## AuLa2 [Pnma]
r²SCAN results
number of electrons in occupied 5d states per La atom: 2.3
DOS-weighted average of E − E_F over occupied La 5d states: -1.52 eV
number of electrons in occupied 4f states per La atom: 0.1
DOS-weighted average of E − E_F over occupied La 4f states: -1.57 eV
number of electrons in occupied 5d states per Au atom: 9.4
DOS-weighted average of E − E_F over occupied Au 5d states: -4.96 eV

## orthorhombic Y2TiO5 [Pnma], at 600 K
r²SCAN results
frequency below which phonons contribute 50% of κ_L: 65 cm-1
frequency below which phonons contribute 90% of κ_L: 206 cm-1

## α-SnSe, In replacing Sn (In_{Sn})
r2SCAN+rVV10 with HSE06 band edges results
remark: further charges may be stable
acceptor ionization energy (0/-): 0.18 eV
(0/-) acceptor level below the conduction band: 0.86 eV

## LaYbO3 [Pnma]
r²SCAN results
E_form: -3.6 eV/atom